[PET-OMAD-S (machine-learned potential)] ordered Hf2AlSi0.5Ge1.5 in Cm, No. 8: unit cell volume (20 atoms) = 343.2 Å³